## MoCoSi in F-43m, #216
PBE results
unit cell volume (Z = 4): 170.6 Å³

## C8H20I4N2Pb in P21/c, #14
r2SCAN+rVV10 results
unit cell volume (Z = 2): 939.4 Å³

## ordered W0.5Mo0.5O3 in P4212, #90
PBEsol results
unit-cell volume (16 atoms): 212.3 Å³

## hexagonal Laves phase YOs2
PBEsol results
conventional cell volume: 209.6 Å³
number of atoms in the cell: 12

## manganese(II) iodide in P-3m1, #164
B3LYP results
remark: it relaxed far from the starting structure
unit-cell volume (Z = 1): 178.6 Å³
volume per atom: 59.52 Å³

## In3AlSbAs3 in Cm, #8
HSE06 results
conventional cell volume: 455.8 Å³
number of formula units Z: 2
volume per atom: 28.48 Å³

## Zr2WS2Se4 in P3m1, #156
LDA results
unit cell volume (9 atoms): 190.1 Å³
volume per atom: 21.12 Å³

## HfZrCSi in P4/mmm
PBEsol results
unit-cell volume (Z = 1): 62.58 Å³
volume per atom: 15.64 Å³

## RbLiGeF6 in P312
LDA results
unit-cell volume (9 atoms): 130.9 Å³

## Hf6MnVN2 in Amm2
SevenNet-0 (machine-learned potential) results
unit cell volume: 327.3 Å³
number of atoms in the cell: 20

## Pt4NiCu3 in P4/mmm, #123
SevenNet-0 (machine-learned potential) results
unit-cell volume (Z = 1): 111.2 Å³

## Ti6O2N in P-31m, #162
r2SCAN results
unit cell volume (9 atoms): 109.0 Å³

## cristobalite-type germanium dioxide in P41212, #92
PBEsol results
remark: doubtful
cell volume (12 atoms): 178.3 Å³

## yttrium sulfide in Fddd, #70
MACE-MPA-0 (machine-learned potential) results
unit cell volume (80 atoms): 2116 Å³

## Cs2SnF3Br in I4mm
PBEsol results
volume of the conventional unit cell: 412.4 Å³
number of formula units Z: 2

## Ba2SrZr3O9 in Cmmm, #65
PBEsol results
unit-cell volume (30 atoms): 432.3 Å³

## NaAgAu2Hf2O6 in C2/m, #12
r2SCAN results
cell volume V: 351.1 Å³
number of formula units Z: 2

## ZrNiSi2 in Pmn21, #31
PET-OMat-S (machine-learned potential) results
volume of the conventional unit cell: 115.8 Å³
number of formula units Z: 2
volume per atom: 14.48 Å³

## LiSr2AtO6 in C2/m, #12
r2SCAN results
unit cell volume (20 atoms): 266.8 Å³
volume per atom: 13.34 Å³

## Rb4BeP2 in C2/m, #12
r2SCAN+rVV10 results
volume of the conventional unit cell: 448.3 Å³
number of atoms in the cell: 14
volume per atom: 32.02 Å³

## V5WC3 in P3m1, #156
r2SCAN+SOC results
conventional cell volume (Z = 1): 99.56 Å³

## Rb2HgTe2 in Ibam
optB86b-vdW results
volume of the conventional unit cell (20 atoms): 824.0 Å³
volume per atom: 41.20 Å³

## MnSbSe2I in C2/m, #12
r2SCAN+rVV10 results
unit cell volume: 540.2 Å³
number of atoms in the cell: 20

## Ba6SrBi3F8 in P4/mmm, #123
r2SCAN+rVV10 results
unit cell volume (18 atoms): 460.4 Å³

## KH2Cl3 in Pmmn
r2SCAN+rVV10 results
volume of the unit cell (12 atoms): 270.5 Å³

## YNiAs in P63/mmc, #194
PBEsol results
unit cell volume: 105.9 Å³
number of atoms in the cell: 6

## In2GaAl3P6 in P31m, #157
r2SCANh results
unit cell volume: 264.0 Å³
number of atoms in the cell: 12

## BaSrHfZrO6 in F-43m
SCAN results
unit cell volume: 571.1 Å³
number of formula units Z: 4

## InSc2Al4N7 in R3m, #160
r2SCAN results
unit-cell volume (hexagonal axes): 515.4 Å³
number of atoms in the cell: 42

## ZnGa2TiO6 in Cm, #8
r2SCAN results
unit cell volume: 1662 Å³
number of atoms in the cell: 160

## Ba3Au2Cd2As4 in P-3m1, #164
HSE06 results
volume of the conventional unit cell (11 atoms): 303.6 Å³

## MnSi2 in Fddd
r2SCAN+rVV10 results
cell volume V (24 atoms): 277.4 Å³